Calculated properties

compound, space group, functional, magnetic moment per atom [μB per atom]
Mg2Al2MnS6, "C2/m, #12", RS-DDH, 0.45
Li3PaPu2Te6, "C2/m, #12", r²SCAN+rVV10, 1.00